First-principles data

## MgRuSb$_2$ (space group R3m)
DFT (LDA) results
cell volume V (hexagonal axes): 284.3 Å³
number of atoms in the cell: 12

## wulfenite (PbMoO$_4$) (space group I4$_1$/a)
SCAN results
cell volume V (Z = 4): 355.7 Å³

## ZrTiV$_4$ (space group I$\bar{4}$m2)
DFT-r2SCAN results
cell volume V (12 atoms): 191.6 Å³

## Cs$_2$Au$_6$Se$_3$S (space group Cm)
DFT-PBEsol results
cell volume V: 705.5 Å³
number of atoms in the cell: 24

## Pt$_2$GeSi (space group P4/mmm)
DFT-PBE results
cell volume V: 63.60 Å³
number of formula units Z: 1

## Li$_4$Sr$_4$Sb$_3$As (space group Pm)
DFT-r2SCAN results
cell volume V (12 atoms): 317.8 Å³

## Sr3AgN (space group Pm-3m)
r2SCAN+rVV10 results
cell volume V: 140.2 Å³
number of atoms in the cell: 5

## rock-salt PbSe (space group Fm-3m)
HSEsol results
cell volume V (Z = 4): 226.5 Å³
volume per atom: 28.31 Å³

## Mg$_2$CdZn$_3$Se$_6$ (space group P3m1)
DFT-PBEsol results
cell volume V: 294.3 Å³
number of atoms in the cell: 12

## TlIO$_3$ (space group R3m)
DFT-r2SCAN results
cell volume V (hexagonal axes, Z = 3): 278.4 Å³
volume per atom: 18.56 Å³

## HfZr$_7$S$_4$ (space group Cm)
DFT-PBEsol results
cell volume V: 471.1 Å³
number of formula units Z: 2

## GaAl$_4$N$_2$Sb$_3$ (space group I$\bar{4}$m2)
DFT (LDA) results
cell volume V: 378.7 Å³
number of atoms in the cell: 20